First-principles data

At the r2SCAN + SOC level, ZrFe4Al (F-43m) shows a spin magnetisation of 1.06 T.
According to r2SCAN + SOC, HfCoIr (Imma) has a spin magnetisation of 0.46 T.
At the r2SCAN + SOC level, TiFe3Ni12 (P4/mmm) shows a spin magnetisation of 1.08 T.
At the r2SCAN + SOC level, RhPdPt4 (Fddd) shows a spin magnetisation of 0.34 T.